{"formula": "AlCuSeTe", "sg": "I2₁2₁2₁", "xc": "DFT-r2SCAN", "cell volume V (Z = 4) [Å³]": 391.0}
{"formula": "CdCN₂ (cadmium cyanamide)", "sg": "R3̄m", "xc": "PET-OMAD-S (machine-learned potential)", "cell volume V (hexagonal axes) [Å³]": 156.6, "number of formula units Z": 3, "volume per atom [Å³]": 13.05}
{"formula": "CuPt", "sg": "P4/nmm", "xc": "DFT-r2SCAN", "cell volume V (4 atoms) [Å³]": 53.78}
{"formula": "rock-salt SnSe", "sg": "Fm-3m", "xc": "r2SCAN+rVV10", "cell volume V (8 atoms) [Å³]": 212.8}
{"formula": "In₃P₂As", "sg": "Pmn2₁", "xc": "MACE-MPA-0 (machine-learned potential)", "cell volume V [Å³]": 331.3, "number of atoms in the cell": 12}
{"formula": "ordered Hg₀.₂Zn₀.₈Te₀.₆S₀.₄", "sg": "P1", "xc": "Stillinger-Weber (force field)", "cell volume V (10 atoms) [Å³]": 257.9}
{"formula": "ordered Ba₂NBr₀.₅I₀.₅", "sg": "R3̄m", "xc": "DFT-PBEsol", "cell volume V (hexagonal axes, 24 atoms) [Å³]": 704.0}
{"formula": "OsRuRe", "sg": "Ama2", "xc": "DFT-r2SCAN", "cell volume V (12 atoms) [Å³]": 168.5}
{"formula": "TaNdSbO", "sg": "P4/nmm", "xc": "TM", "cell volume V (8 atoms) [Å³]": 159.2}
{"formula": "Ti₂ZrN₃", "sg": "P3₁12", "xc": "DFT-r2SCAN", "cell volume V (Z = 3) [Å³]": 187.6}
{"formula": "Ru₂Mo₂VTi₃N₄", "sg": "C2", "xc": "optPBE-vdW", "cell volume V [Å³]": 284.5, "number of atoms in the cell": 24}
{"formula": "CuNb₄Sc", "sg": "P4/mmm", "xc": "r2SCAN+SOC", "cell volume V (Z = 1) [Å³]": 106.4}
{"formula": "Sn₂Cd₂Ag₄SOTe₆", "sg": "Cm", "xc": "DFT-r2SCAN", "cell volume V [Å³]": 952.8, "number of formula units Z": 2}
{"formula": "ZrSi₂ (zirconium disilicide)", "sg": "Cmcm", "xc": "DFT-r2SCAN", "cell volume V [Å³]": 201.1, "number of formula units Z": 4, "volume per atom [Å³]": 16.76}
{"formula": "TiMo", "sg": "P4/mmm", "xc": "DFT-PBE", "cell volume V (Z = 1) [Å³]": 32.63, "volume per atom [Å³]": 16.32}
{"formula": "MoV₂HfO₆", "sg": "R3", "xc": "DFT-r2SCAN", "cell volume V (hexagonal axes) [Å³]": 322.7, "number of formula units Z": 3, "volume per atom [Å³]": 10.76}
{"formula": "SnCsP", "sg": "P4/nmm", "xc": "RPBE+D3", "cell volume V (6 atoms) [Å³]": 293.8, "volume per atom [Å³]": 48.96}
{"formula": "AlLaSi", "sg": "I4₁md", "xc": "DFT-r2SCAN", "cell volume V (12 atoms) [Å³]": 275.8}
{"formula": "AuNa₅O₂Se", "sg": "P4/mmm", "xc": "r2SCAN+rVV10", "cell volume V (Z = 1) [Å³]": 176.8}
{"formula": "WSiC₂", "sg": "P4̄m2", "xc": "vdW-DF-cx", "cell volume V [Å³]": 47.89, "number of atoms in the cell": 4, "volume per atom [Å³]": 11.97}
{"formula": "Zn₄CdTe₅", "sg": "P3m1", "xc": "DFT-PBEsol", "cell volume V [Å³]": 582.2, "number of formula units Z": 2}
{"formula": "LiAsN₂", "sg": "I4̄2d", "xc": "vdW-DF-cx", "cell volume V [Å³]": 180.5, "number of atoms in the cell": 16}
{"formula": "GeSiN₂O", "sg": "P2₁", "xc": "DFT-PBE", "cell volume V (10 atoms) [Å³]": 131.9}
{"formula": "Li8GeO3N2", "sg": "I-4m2", "xc": "DFT-r2SCAN", "cell volume V [Å³]": 235.2, "number of atoms in the cell": 28}
{"formula": "MoZrSi₂", "sg": "Pmm2", "xc": "DFT (LDA)", "cell volume V [Å³]": 63.39, "number of formula units Z": 1, "volume per atom [Å³]": 15.85}
{"formula": "Zr₂Ba₂N₃F₃", "sg": "P4mm", "xc": "PET-OMAD-S (machine-learned potential)", "cell volume V [Å³]": 163.9, "number of atoms in the cell": 10}
{"formula": "InLuLi₂I₆", "sg": "Fm3̄m", "xc": "PET-OMat-S (machine-learned potential)", "cell volume V [Å³]": 1960, "number of formula units Z": 4}
{"formula": "Ti₅NbC₆", "sg": "P3̄m1", "xc": "DFT-r2SCAN", "cell volume V [Å³]": 124.0, "number of formula units Z": 1, "volume per atom [Å³]": 10.33}
{"formula": "SnSi₂C₃", "sg": "Imm2", "xc": "DFT-r2SCAN", "cell volume V (Z = 2) [Å³]": 143.8}
{"formula": "V₃NbSi₄", "sg": "Pmmm", "xc": "DFT-PBEsol", "cell volume V [Å³]": 106.8, "number of formula units Z": 1}
{"formula": "Ga₂YLaCa₂O₈", "sg": "P2₁/m", "xc": "DFT-r2SCAN", "cell volume V (Z = 2) [Å³]": 413.3}
{"formula": "Al₃Ga₂RuSc₃", "sg": "P6̄2m", "xc": "DFT-PBEsol", "cell volume V (9 atoms) [Å³]": 155.5}